DFT results

Compound, Symmetry, System, experiment, Functional, Remark, Formation energy [eV/atom]
TaPdGeSi, "Pmn2_1, orthorhombic", -, -, vdW-DF-cx, doubtful: it includes the strain energy of another functional's geometry, -0.26
ordered ZrSiTe0.5S0.5, "P4mm, tetragonal", -, -, r²SCAN, -, -1.09
Ca2PtZn, P4/mmm, -, -, r²SCAN, -, -0.59
B2 ZrRu, Pm-3m, -, "formation enthalpy = -150 kJ/mol, or -0.79 eV/atom (calorimetry)", PBE+D3, -, -0.67
Mn3Cd11, C2/m, -, -, MS-PBEl, doubtful: it includes the strain energy of another functional's geometry, 0.10
MnPt4Ni4, I4/mmm, -, -, r²SCAN, doubtful: it includes the strain energy of another functional's geometry, -0.19
Fe2AlC, "P6_3/mmc, hexagonal", -, -, r²SCAN, -, 0.04
Rb2In2(Te4O10)(TeO3)2, P-1, -, -, PBE0, -, -1.26
ordered Zr0.8Ti0.2In, "P4/mmm, tetragonal", -, -, BEEF-vdW, doubtful: it includes the strain energy of another functional's geometry, -0.24
MgCdZn4Te6, "P3m1, trigonal", -, -, SevenNet-l3i5 (machine-learned potential), -, -0.54
C16H16HgN2O8S2, "P-1, triclinic", -, -, r2SCAN+rVV10, -, -0.17
C6H8N4O6S2, "C2/c, monoclinic", -, -, r2SCAN+rVV10, -, -0.48
Sn3SbSe6, "P2_1/m, monoclinic", -, -, r2SCAN+rVV10, -, -0.37
La2Ni4GeSi3, P-4m2, -, -, r²SCAN, -, -0.75
Cu2HfO3, "P6_3cm, hexagonal", -, -, r2SCAN+U, -, -2.15
YPd3As2, "C2/m, monoclinic", -, -, r²SCAN, -, -0.84
Zn2GaO3(NO3), "Cm, monoclinic", -, -, r2SCAN+rVV10, -, -1.26
Na3CoCr3Se8, "R-3m, rhombohedral", -, -, r²SCAN, -, -0.90
WB2 (tungsten diboride), "R-3m, rhombohedral", -, -, HSE06, doubtful: it includes the strain energy of another functional's geometry, -0.34
Sr3Ag2Ga9, Immm, -, -, r²SCAN, -, -0.41
Zr5Sn2C3, "R-3m, rhombohedral", -, -, HSE06, -, -0.97
ScMoNi6, "Pmm2, orthorhombic", -, -, r²SCAN, -, -0.20
Ba4SrCaN2Bi2, Cmmm, -, -, SevenNet-0 (machine-learned potential), -, -0.83
PbxMg1−xS (x = 0.109), "Fm-3m, cubic", random mixed crystal, -, r2SCAN+rVV10, -, -1.54